crystal; space group; case; theory; remark; result
LaAg2GeSi; I4mm; -; r²SCAN; -; "5d-projected local density of states at the Fermi level per eV per lanthanum atom 0.39; 4f-projected local density of states at the Fermi level per eV per lanthanum atom 0.075; 4d-projected local density of states at the Fermi level per eV per silver atom 0.051; 4s-projected local density of states at the Fermi level per eV per germanium atom 0.018; 4p-projected local density of states at the Fermi level per eV per germanium atom 0.25; 3p-projected local density of states at the Fermi level per eV per silicon atom 0.25"
I₃MgRb; Pnma; -; r2SCAN+rVV10; -; "rms displacement u_rms of Rb along [100] at T = 298 K 0.182 Å; rms displacement of Rb along the b axis at 298 K 0.158 Å; u_rms of Rb along c at 298 K 0.166 Å; rms displacement u_rms of Mg along [100] at T = 298 K 0.154 Å; rms displacement of Mg along the b axis at 298 K 0.141 Å; u_rms of Mg along c at 298 K 0.148 Å"
BeTe(110) covered by CoSi₂; -; -; r²SCAN; -; areal energy density of the interface 1.68 J/m^2
AmF₆Fr; R3̄; -; HSE; -; calculated energy gap 3.84 eV
BiO₅Sr₂Zn; Cmc2₁; -; r²SCAN; -; "44 component of the elastic stiffness tensor in Voigt notation 47.7 GPa; 55 component of the elastic stiffness tensor in Voigt notation 40.8 GPa; 66 component of the elastic stiffness tensor in Voigt notation 50.6 GPa"
GaO₃Sc; R3̄; temperature: 600 K; r²SCAN; -; "κ_lat (a axis) 5.4 W/(m K); b-direction phonon thermal conductivity kph 5.4 W/(m K); c-axis lattice thermal conductivity 5.2 W/(m K)"
beta-O₄SiSr₂; -; aluminum dopant on a silicon site; HSE; -; FWHM at 300 K of the luminescence from electron capture by a centre of charge 0 0.81 eV
HfTi₂V; P4/mmm; -; r²SCAN; -; ΔHf 0.03 eV atom⁻¹
anti-CdCl2-type Cs₂O; R3̄m; -; r2SCAN + spin-orbit coupling; -; "magnitude of the valence-band spin splitting 0.00 meV; valence-band spin-splitting coefficient α 0.00 eV Å; CB spin splitting 0.00 meV; conduction-band spin-splitting coefficient α 0.00 eV Å"
AgCuS₄Sb₂; P2₁/m; -; r2SCAN+D4; -; calculated energy gap 1.06 eV
O₈PVY₂; I4̄m2; -; r²SCAN; -; "longitudinal wave velocity of the polycrystalline aggregate 7.186 km s⁻¹; transverse acoustic velocity vT in polycrystalline form 3.662 km s⁻¹; Debye temperature from elastic constants 523.9 K"
B₂Cs₂Li₂O₁₅P₄; P1̄; -; r²SCAN; -; "mean net atomic charge of Cs from Bader analysis 0.92 e; mean net atomic charge of Li from Bader analysis 0.91 e; mean net atomic charge of B from Bader analysis 2.46 e; mean net atomic charge of P from Bader analysis 3.87 e; mean net atomic charge of O from Bader analysis -1.61 e"
BiCl₄Li; I4₁/a; -; an optimally tuned hybrid with spin-orbit coupling; -; calculated energy gap 4.66 eV
Al₂As₄Sr₃; C2/c; native aluminum interstitial; DD-RSH-CAM; -; "(3+/2+) triple donor level above the valence band 0.94 eV; (3+/2+) triple donor level below the conduction band 0.97 eV; (2+/+) double donor level above the valence band 0.98 eV; (2+/+) double donor level below the conduction band 0.93 eV; (+/0) donor level above the valence band 1.41 eV; (+/0) donor level below the conduction band 0.50 eV"
glassy InGaZnO₄; -; carbon interstitial; HSE; "this method missed its lab check; a learned potential made the glass; only 3 of 6 sites gave a value; often inside a band"; σ of the vertical level E − EV over sites, q = +2 → +3 0.05 eV
AsPSnZn; I2₁2₁2₁; -; r2SCAN+rVV10; -; r2SCAN-BTE phonon thermal conductivity at 300 K, maximised over all directions 25.98 W/(m K)
MgPb₄S₃Se₂; I4mm; -; GGA-PBEsol; -; volume per atom 25.4 Å³/atom
Br₈CrKSn₂; P1̄; -; r2SCAN+U+rVV10; -; magnetization M 0.25 Bohr magnetons per atom
SrYb2O4; Pnma; -; HSE; -; calculated Eg^dir 4.59 eV
CaFe₃Si₂; P6/mmm; -; r²SCAN; -; "plasma frequency 2.20 eV; rms electron group velocity at EF 1.97 ×10⁵ m/s; ρ·λ 21.7 ×10⁻¹⁶ Ω m²; minimum plasma energy ħω_p 1.94 eV; largest intraband plasma frequency 2.31 eV; ρλ product along the best axis 18.7 ×10⁻¹⁶ Ω m²"
Ca₂GaNiRh; Imm2; -; r²SCAN; -; "unscreened Drude ħω_p 4.74 eV; smallest eigenvalue of the unscreened plasma frequency tensor 3.57 eV; lowest bulk plasmon energy 7.91 eV; quasi-static Q_LSPR (−ε1/ε2) at 633 nm 0.04; solar absorptivity of the opaque material 43 %; daylight transmittance of a 10 nm film 34 %"
Ca₂S₄Si; P2₁/m; -; r²SCAN; -; volume per atom 22.3 Å³/atom
AlBiCl₄Te; I4̄; -; r2SCAN+rVV10; -; energy separation between the two highest valence bands 0.00 eV
defect chalcopyrite Ga₂HgS₄; -; -; r2SCANh; -; static εr 10.7